Task: estimate the r²SCAN result for tetragonal CaAgN (calcium silver nitride) [P4/mmm, No. 123].
Answer: unit cell volume (3 atoms) 51.42 Å³

Q: What does r²SCAN give for Al4GeO8 [C2/m]?
A: The unit cell volume (Z = 2) is 256.9 Å³.

Task: estimate the r²SCAN result for Ac2MgHfS6 [P21/c].
Answer: unit cell volume (20 atoms) 475.2 Å³

Task: estimate the r2SCAN+rVV10 result for rhombohedral NaLiSiB3 [R-3m, No. 166].
Answer: unit cell volume (hexagonal axes) 467.3 Å³ and number of atoms in the cell 36

Task: estimate the GGA-PBEsol result for 2D layered Cs3Sb2I9.
Answer: unit cell volume 618.5 Å³ and number of formula units Z 1

Q: What does GGA-PBEsol give for SiB6 [R-3m]?
A: The unit cell volume (hexagonal axes, Z = 6) is 385.1 Å³.

Task: estimate the LDA result for MgZnSSe [R3m].
Answer: unit cell volume (hexagonal axes) 530.2 Å³, number of formula units Z 6 and volume per atom 22.09 Å³

Q: What does PET-OMat-S (machine-learned potential) give for trigonal InGaN2 (indium gallium nitride) [P3m1, No. 156]?
A: The unit cell volume is 55.62 Å³ and the number of formula units Z is 1.

Task: estimate the r²SCAN result for monoclinic V5C2 (vanadium carbide) [C2/c, No. 15].
Answer: unit cell volume 296.0 Å³ and number of formula units Z 4

Task: estimate the r²SCAN result for orthorhombic CdV2O4(OH)2 [Pnma, No. 62].
Answer: unit cell volume 451.9 Å³ and number of atoms in the cell 44

Task: estimate the r2SCAN+rVV10 result for monoclinic ordered SnTe0.75Se0.25 [P2/c, No. 13].
Answer: unit cell volume 486.9 Å³ and number of atoms in the cell 16

Task: estimate the HSE06+D3 result for tetragonal In2SnTe (indium tin telluride) [I-42d, No. 122].
Answer: unit cell volume 554.4 Å³, number of atoms in the cell 16 and volume per atom 34.65 Å³